{"compound": "Bi1 Ti3", "space_group": "No. 11", "method": "r2SCAN", "partial DOS of Ti 3d states at EF per eV and Ti atom": 1.21, "partial DOS of Bi 6s states at EF per eV and Bi atom": 0.013, "partial DOS of Bi 6p states at EF per eV and Bi atom": 0.11}
{"compound": "Ag1 Al6", "space_group": "No. 2", "method": "r2SCAN", "partial DOS of Ag 4d states at EF per eV and Ag atom": 0.092, "partial DOS of Al 3p states at EF per eV and Al atom": 0.25}
{"compound": "HfTa2Al2", "space_group": "P4/mbm", "method": "r2SCAN", "partial DOS of Hf 5d states at EF per eV and Hf atom": 0.56, "partial DOS of Ta 5d states at EF per eV and Ta atom": 0.74, "partial DOS of Al 3p states at EF per eV and Al atom": 0.083}
{"compound": "C1 Co1 Pt1 Sc2", "space_group": "No. 123", "method": "r2SCAN", "partial DOS of Sc 3d states at EF per eV and Sc atom": 0.36, "partial DOS of Co 3d states at EF per eV and Co atom": 0.63, "partial DOS of Pt 5d states at EF per eV and Pt atom": 0.22, "partial DOS of C 2p states at EF per eV and C atom": 0.23}
{"compound": "Au1 Mg8 Zn2", "space_group": "No. 71", "method": "r2SCAN", "partial DOS of Au 5d states at EF per eV and Au atom": 0.025, "partial DOS of Zn 3d states at EF per eV and Zn atom": 0.003}
{"compound": "Au6 Sc5 Ti1", "space_group": "No. 71", "method": "r2SCAN", "partial DOS of Sc 3d states at EF per eV and Sc atom": 0.80, "partial DOS of Ti 3d states at EF per eV and Ti atom": 1.36, "partial DOS of Au 5d states at EF per eV and Au atom": 0.091}
{"compound": "Al4 Mg5 Zn4", "space_group": "No. 87", "method": "r2SCAN", "partial DOS of Zn 3d states at EF per eV and Zn atom": 0.009, "partial DOS of Al 3p states at EF per eV and Al atom": 0.39}
{"compound": "Co1 Ni2 Rh1 Sc4", "space_group": "No. 166", "method": "r2SCAN", "partial DOS of Sc 3d states at EF per eV and Sc atom": 0.45, "partial DOS of Co 3d states at EF per eV and Co atom": 0.39, "partial DOS of Ni 3d states at EF per eV and Ni atom": 0.69, "partial DOS of Rh 4d states at EF per eV and Rh atom": 0.33}